Simulation summary

Task: estimate the TM result for Sb2S2Te (space group R-3m).
Answer: electron effective mass 0.14 electron masses

Task: estimate the r2SCAN+rVV10 result for C13H12F2N2O4 (space group Pc).
Answer: electron effective mass 5.40 electron masses

Task: estimate the DFT (r2SCAN) result for HNaPSe$_{3}$ (space group C2/m).
Answer: electron effective mass 0.42 electron masses

Task: estimate the DFT (r2SCAN) result for HfMgO$_{6}$Y$_{2}$ (space group R3).
Answer: electron effective mass 0.72 electron masses